Simulation summary

compound  space group  theory  result
Mg4SiSn  P4/mmm  HSE06 hybrid DFT  cell volume V (6 atoms) 140.8 Å³
Mg6GeO8  Fm-3m  HSE06 hybrid DFT  cell volume V (Z = 4) 589.2 Å³
NbWCr2  Fm-3m  optB86b-vdW  cell volume V 224.8 Å³; number of atoms in the cell 16
Ta2VMn  P2/m  DFT-LDA  cell volume V (Z = 1) 57.28 Å³; volume per atom 14.32 Å³
ReMoO6  P4mm  GGA-PBEsol  cell volume V (Z = 1) 108.0 Å³
NaScZrS4  P21/m  r2SCAN meta-GGA  cell volume V 319.1 Å³; number of atoms in the cell 14
Ga3AlP3Sb  R3m  HSE06 hybrid DFT  cell volume V (hexagonal axes, 24 atoms) 537.6 Å³; volume per atom 22.40 Å³
Cd2Al2O5  Ima2  r2SCAN meta-GGA  cell volume V (Z = 4) 398.6 Å³; volume per atom 11.07 Å³
TaVS5  Amm2  GGA-PBEsol  cell volume V 324.5 Å³; number of atoms in the cell 14; volume per atom 23.18 Å³
In3GaTa4O16  C2  r2SCAN meta-GGA  cell volume V 565.3 Å³; number of formula units Z 2; volume per atom 11.78 Å³
AgInBi  Immm  r2SCAN+D4  cell volume V 294.8 Å³; number of formula units Z 4
Cs2Mg2PSb  P4mm  TPSS  cell volume V (6 atoms) 201.6 Å³
YSc2Al3N6  C2/m  GGA-PBEsol  cell volume V 250.9 Å³; number of atoms in the cell 24; volume per atom 10.45 Å³
BeCN2  I-42d  PET-OMat-S (machine-learned potential)  cell volume V 307.7 Å³; number of atoms in the cell 32; volume per atom 9.617 Å³
ScPo  P63/mmc  r2SCAN meta-GGA  cell volume V 113.0 Å³; number of formula units Z 2
Pt2TiAl  Fm-3m  GGA-PBE  cell volume V (Z = 4) 248.0 Å³
Zr2SeTe3  P3m1  PBE+D3(BJ)  cell volume V (6 atoms) 164.1 Å³
YNiSi2  R-3m  HSE12  cell volume V (hexagonal axes, Z = 3) 195.5 Å³
Sc4AgRh3  Im-3m  GGA-PBEsol  cell volume V (Z = 2) 270.5 Å³
K2AgCoF6  Fm-3m  GGA-PBE  cell volume V 627.8 Å³; number of formula units Z 4
BaCN2  Pnma  r2SCAN+rVV10  cell volume V 307.5 Å³; number of formula units Z 4; volume per atom 19.22 Å³
Mg2Ga2Te2Se3  P-3m1  rev-vdW-DF2  cell volume V 233.9 Å³; number of atoms in the cell 9; volume per atom 25.99 Å³
Ti2ZnN  Cmcm  GGA-PBEsol  cell volume V 197.0 Å³; number of formula units Z 4; volume per atom 12.31 Å³
MgHg3S4  C2/m  r2SCAN+rVV10+SOC  cell volume V 336.6 Å³; number of formula units Z 2; volume per atom 21.04 Å³